Simulation summary

At the r2SCAN meta-GGA level, Ca2AgIn8 (space group P4/mmm) shows a number of electrons in occupied 4d states per Ag atom of 9.7, an Ag 4d-band center vs. E_F (occupied states) of -5.70 eV, a number of electrons in occupied 5s states per In atom of 1.3, an In 5s-band center vs. E_F (occupied states) of -5.24 eV, a number of electrons in occupied 5p states per In atom of 2.1 and an In 5p-band center vs. E_F (occupied states) of -2.91 eV. According to r2SCAN meta-GGA, Pd2AuGa (space group P4/mmm) has a number of electrons in occupied 4d states per Pd atom of 9.3, a Pd 4d-band center vs. E_F (occupied states) of -2.74 eV, a number of electrons in occupied 5d states per Au atom of 9.6, an Au 5d-band center vs. E_F (occupied states) of -4.62 eV, a number of electrons in occupied 4s states per Ga atom of 1.3 and a Ga 4s-band center vs. E_F (occupied states) of -6.29 eV. According to r²SCAN+U, orthorhombic FeAl2TeO8 (space group Cmmm, no. 65) has a number of electrons in occupied 5p states per Te atom of 1.3, a mean energy of the filled tellurium 5p states measured from the valence band edge of -6.54 eV, a number of electrons in occupied 2p states per O atom of 5.0 and a mean energy of the filled oxygen 2p states measured from the valence band edge of -3.41 eV. At the r2SCAN meta-GGA level, tetragonal tantalum cobalt germanide Ta4CoGe (space group P4/mcc, no. 124) shows a number of electrons in occupied 5d states per Ta atom of 4.0, a Ta 5d-band center vs. E_F (occupied states) of -2.29 eV, a number of electrons in occupied 3d states per Co atom of 7.8, a Co 3d-band center vs. E_F (occupied states) of -2.37 eV, a number of electrons in occupied 4s states per Ge atom of 1.2 and a Ge 4s-band center vs. E_F (occupied states) of -9.88 eV. According to r2SCAN meta-GGA, tetragonal Ca2ZnGa7 intermetallic (space group P-4m2, no. 115) has a number of electrons in occupied 3d states per Zn atom of 10, a Zn 3d-band center vs. E_F (occupied states) of -7.74 eV, a number of electrons in occupied 4s states per Ga atom of 1.1, a Ga 4s-band center vs. E_F (occupied states) of -6.96 eV, a number of electrons in occupied 4p states per Ga atom of 2.5 and a Ga 4p-band center vs. E_F (occupied states) of -3.58 eV. According to r2SCAN meta-GGA, trigonal FrNO2 (space group P3121, no. 152) has a number of electrons in occupied 2p states per N atom of 2.6, a mean energy of the filled nitrogen 2p states measured from the valence band edge of -6.06 eV, a number of electrons in occupied 2p states per O atom of 4.5 and a mean energy of the filled oxygen 2p states measured from the valence band edge of -3.83 eV. At the r2SCAN meta-GGA level, Os3Sn7 (space group Im-3m) shows a number of electrons in occupied 5d states per Os atom of 7.3, an Os 5d-band center vs. E_F (occupied states) of -2.11 eV, a number of electrons in occupied 5s states per Sn atom of 1.4, a Sn 5s-band center vs. E_F (occupied states) of -7.20 eV, a number of electrons in occupied 5p states per Sn atom of 2.5 and a Sn 5p-band center vs. E_F (occupied states) of -3.38 eV. At the r2SCAN meta-GGA level, tetragonal Li2Ti2NiPdGa2 (space group P-4m2, no. 115) shows a number of electrons in occupied 3d states per Ti atom of 2.9, a mean energy of the filled titanium 3d states measured from the valence band edge of -1.49 eV, a number of electrons in occupied 3d states per Ni atom of 8.8, a mean energy of the filled nickel 3d states measured from the valence band edge of -2.19 eV, a number of electrons in occupied 4d states per Pd atom of 9.1 and a mean energy of the filled palladium 4d states measured from the valence band edge of -3.87 eV. At the r2SCAN meta-GGA level, orthorhombic Y3Mg2Ir3Zn intermetallic (space group Amm2, no. 38) shows a number of electrons in occupied 4d states per Y atom of 2.2, an Y 4d-band center vs. E_F (occupied states) of -2.70 eV, a number of electrons in occupied 5d states per Ir atom of 8.4, an Ir 5d-band center vs. E_F (occupied states) of -2.44 eV, a number of electrons in occupied 3d states per Zn atom of 10 and a Zn 3d-band center vs. E_F (occupied states) of -7.22 eV. At the r2SCAN meta-GGA level, tetragonal Zr4Ru5In intermetallic (space group P4/mmm, no. 123) shows a number of electrons in occupied 4d states per Zr atom of 2.9, a Zr 4d-band center vs. E_F (occupied states) of -2.73 eV, a number of electrons in occupied 4d states per Ru atom of 7.4, a Ru 4d-band center vs. E_F (occupied states) of -2.40 eV, a number of electrons in occupied 5s states per In atom of 1.0 and an In 5s-band center vs. E_F (occupied states) of -6.47 eV. At the r2SCAN meta-GGA level, orthorhombic niobium cobalt phosphide NbCoP2 (space group Pnma, no. 62) shows a number of electrons in occupied 4d states per Nb atom of 4.4, a Nb 4d-band center vs. E_F (occupied states) of -3.10 eV, a number of electrons in occupied 3d states per Co atom of 8.0, a Co 3d-band center vs. E_F (occupied states) of -2.11 eV, a number of electrons in occupied 3p states per P atom of 3.5 and a P 3p-band center vs. E_F (occupied states) of -4.37 eV. At the r2SCAN meta-GGA level, Ba2Au2Al6Ge3 (space group I4mm) shows a number of electrons in occupied 4s states per Ge atom of 1.4, a Ge 4s-band center vs. E_F (occupied states) of -8.39 eV, a number of electrons in occupied 4p states per Ge atom of 3.4 and a Ge 4p-band center vs. E_F (occupied states) of -2.87 eV. At the r²SCAN+rVV10 level, orthorhombic C9H12N4S2 (space group Fdd2, no. 43) shows a number of electrons in occupied 3p states per S atom of 4.5 and a mean energy of the filled sulfur 3p states measured from the valence band edge of -1.87 eV. At the r2SCAN meta-GGA level, Sc5Ga2As2 (space group Cmce) shows a number of electrons in occupied 3d states per Sc atom of 1.8, a Sc 3d-band center vs. E_F (occupied states) of -2.09 eV, a number of electrons in occupied 4s states per Ga atom of 1.2, a Ga 4s-band center vs. E_F (occupied states) of -6.66 eV, a number of electrons in occupied 4p states per Ga atom of 2.7 and a Ga 4p-band center vs. E_F (occupied states) of -2.10 eV. According to r²SCAN+rVV10, rhombohedral cesium actinium bismuth sulfide Cs4Ac3BiS8 (space group R-3m, no. 166) has a number of electrons in occupied 5p states per Cs atom of 5.9, a mean energy of the filled cesium 5p states measured from the valence band edge of -7.65 eV, a number of electrons in occupied 6s states per Bi atom of 2.0, a mean energy of the filled bismuth 6s states measured from the valence band edge of -9.27 eV, a number of electrons in occupied 6p states per Bi atom of 2.1 and a number of electrons in occupied 6d states per Ac atom of 1.7. According to r²SCAN+U+rVV10, trigonal potassium nickel rhodium bromide KNiRhBr6 (space group P312, no. 149) has a number of electrons in occupied 4p states per Br atom of 5.4 and a mean energy of the filled bromine 4p states measured from the valence band edge of -2.26 eV. According to r2SCAN meta-GGA, orthorhombic Ca2RhCu intermetallic (space group Amm2, no. 38) has a number of electrons in occupied 4d states per Rh atom of 9.0, a Rh 4d-band center vs. E_F (occupied states) of -1.65 eV, a number of electrons in occupied 3d states per Cu atom of 9.8 and a Cu 3d-band center vs. E_F (occupied states) of -2.90 eV. According to r2SCAN meta-GGA, VFeNiSi (space group F-43m) has a number of electrons in occupied 3d states per V atom of 4.0, a V 3d-band center vs. E_F (occupied states) of -2.66 eV, a number of electrons in occupied 3d states per Fe atom of 7.0, a Fe 3d-band center vs. E_F (occupied states) of -2.59 eV, a number of electrons in occupied 3d states per Ni atom of 8.9 and a Ni 3d-band center vs. E_F (occupied states) of -2.90 eV. According to r2SCAN meta-GGA, BaAgIrF6 (space group P312) has a number of electrons in occupied 2p states per F atom of 5.6 and a mean energy of the filled fluorine 2p states measured from the valence band edge of -5.10 eV. According to r2SCAN meta-GGA, monoclinic Ca6AsN2Br3 (space group C2/m, no. 12) has a number of electrons in occupied 4s states per As atom of 1.7, a mean energy of the filled arsenic 4s states measured from the valence band edge of -8.83 eV, a number of electrons in occupied 4p states per As atom of 5.0, a mean energy of the filled arsenic 4p states measured from the valence band edge of -0.56 eV, a number of electrons in occupied 2p states per N atom of 4.9 and a mean energy of the filled nitrogen 2p states measured from the valence band edge of -0.80 eV. At the r²SCAN+U level, Cs2Cu3VF12 (space group Cm) shows a number of electrons in occupied 2p states per F atom of 5.7 and a mean energy of the filled fluorine 2p states measured from the valence band edge of -3.96 eV. At the r2SCAN meta-GGA level, rutile-like MnC4N6 shows a number of electrons in occupied 3d states per Mn atom of 5.2, a mean energy of the filled manganese 3d states measured from the valence band edge of -1.87 eV, a number of electrons in occupied 2p states per C atom of 1.8, a mean energy of the filled carbon 2p states measured from the valence band edge of -5.15 eV, a number of electrons in occupied 2p states per N atom of 3.5 and a mean energy of the filled nitrogen 2p states measured from the valence band edge of -4.52 eV. According to r2SCAN meta-GGA, tetragonal FeIr3 intermetallic (space group P4/mmm, no. 123) has a number of electrons in occupied 3d states per Fe atom of 6.5, a Fe 3d-band center vs. E_F (occupied states) of -3.51 eV, a number of electrons in occupied 5d states per Ir atom of 7.9 and an Ir 5d-band center vs. E_F (occupied states) of -3.76 eV. According to r²SCAN+rVV10, orthorhombic Nb4PTe4 (space group Pbam, no. 55) has a number of electrons in occupied 5p states per Te atom of 4.2 and a Te 5p-band center vs. E_F (occupied states) of -3.10 eV. At the r2SCAN meta-GGA level, La2Pt2Ga (space group Cmmm) shows a number of electrons in occupied 5d states per La atom of 2.1, a La 5d-band center vs. E_F (occupied states) of -2.78 eV, a number of electrons in occupied 4f states per La atom of 0.2, a La 4f-band center vs. E_F (occupied states) of -2.29 eV, a number of electrons in occupied 5d states per Pt atom of 8.9 and a Pt 5d-band center vs. E_F (occupied states) of -3.47 eV. At the r2SCAN meta-GGA level, cubic molybdenum manganese rhodium germanide MoMnRhGe (space group F-43m, no. 216) shows a number of electrons in occupied 4s states per Ge atom of 1.3, a Ge 4s-band center vs. E_F (occupied states) of -9.89 eV, a number of electrons in occupied 4p states per Ge atom of 2.9 and a Ge 4p-band center vs. E_F (occupied states) of -4.44 eV. According to r2SCAN meta-GGA, monoclinic La2RuZn intermetallic (space group P21/m, no. 11) has a number of electrons in occupied 3d states per Zn atom of 9.9 and a Zn 3d-band center vs. E_F (occupied states) of -7.30 eV. According to r²SCAN+rVV10, Ba6S2I3Br (space group C2/m) has a number of electrons in occupied 4p states per Br atom of 5.7 and a Br 4p-band center vs. E_F (occupied states) of -6.50 eV. According to r2SCAN meta-GGA, tetragonal calcium rhodium silver antimonide Ca2Rh4AgSb3 (space group P-4m2, no. 115) has a number of electrons in occupied 4d states per Rh atom of 8.6, a Rh 4d-band center vs. E_F (occupied states) of -2.46 eV, a number of electrons in occupied 4d states per Ag atom of 9.8, an Ag 4d-band center vs. E_F (occupied states) of -4.95 eV, a number of electrons in occupied 5s states per Sb atom of 1.6 and a Sb 5s-band center vs. E_F (occupied states) of -10.29 eV. According to r²SCAN+U, monoclinic Mn3NpO6F2 (space group C2/m, no. 12) has a number of electrons in occupied 2p states per O atom of 4.7, a mean energy of the filled oxygen 2p states measured from the valence band edge of -3.90 eV, a number of electrons in occupied 2p states per F atom of 5.7 and a mean energy of the filled fluorine 2p states measured from the valence band edge of -4.45 eV. At the r2SCAN meta-GGA level, tetragonal YAg2Al2 intermetallic (space group I4/mmm, no. 139) shows a number of electrons in occupied 4d states per Y atom of 2.0, an Y 4d-band center vs. E_F (occupied states) of -1.96 eV, a number of electrons in occupied 4d states per Ag atom of 9.7, an Ag 4d-band center vs. E_F (occupied states) of -5.70 eV, a number of electrons in occupied 3p states per Al atom of 2.5 and an Al 3p-band center vs. E_F (occupied states) of -3.09 eV. According to r2SCAN meta-GGA, orthorhombic Hf3Cu2Al3 intermetallic (space group Cmcm, no. 63) has a number of electrons in occupied 5d states per Hf atom of 3.1, a Hf 5d-band center vs. E_F (occupied states) of -1.83 eV, a number of electrons in occupied 3d states per Cu atom of 9.6, a Cu 3d-band center vs. E_F (occupied states) of -3.71 eV, a number of electrons in occupied 3p states per Al atom of 2.5 and an Al 3p-band center vs. E_F (occupied states) of -2.70 eV.